With rev-vdW-DF2, we obtain for SnWSe<sub>4</sub> (space group P2/m) a unit-cell volume (Z = 1) of 143.9 Å³.
Calculations on Ga<sub>2</sub>AlBP<sub>3</sub>Sb (space group P3m1) with PET-MAD-S 1.6 (machine-learned potential) yield a cell volume of 159.5 Å³, a number of atoms in the cell of 8 and a volume per atom of 19.94 Å³.
With r2SCAN+rVV10, we obtain for Ca<sub>3</sub>CTe (space group Pm-3m) a unit cell volume of 124.2 Å³, a number of formula units Z of 1 and a volume per atom of 24.84 Å³.
With PBEsol, we obtain for vanadium pentasulfide (V<sub>2</sub>S<sub>5</sub>) (space group I4/mmm) a unit cell volume (14 atoms) of 396.1 Å³.